| formula | space group | case | theory | remark | result |
|---|---|---|---|---|---|
| Ba2ZrS4 | I4/mmm | Nb on Zr's site | r²SCAN+rVV10 with HSE06 band edges | further charges may be stable; The perfect crystal gains by a distortion that a defect or a carrier set off in another calculation, so it is probably unstable at 0 K, and these numbers are for the undistorted form | number of unpaired spins in charge state +1 0.00; number of unpaired spins in charge state 0 1 |
| BaAl4S7 | Pmn21 | Si on Al's site, site 4b at 0.12 0.67 0.4 | r²SCAN with HSE06 band edges | - | number of unpaired spins in charge state +1 0.00; number of unpaired spins in charge state 0 1; number of unpaired spins in charge state -1 0.00 |